DFT results

* InKPSb3 in P21/m: AMSET without the carriers' screening of phonons (r²SCAN's bands fitted to HSE06's, with spin-orbit coupling) electron mobility at 300 K (AMSET) 190 cm² V⁻¹ s⁻¹, AMSET thermopower at n = 10¹⁹ cm⁻³ and T = 300 K -255 μV/K, second-best-axis μ_n at 300 K computed with AMSET 134 cm² V⁻¹ s⁻¹, polar optical phonon scattering rate of electrons in the pure crystal at 300 K 29.3 per ps, relative contribution of polar optical phonons to electron scattering in the pure crystal at 300 K 89 %, σ (AMSET, n_e = 10¹⁹ cm⁻³, T = 300 K) 192 S/cm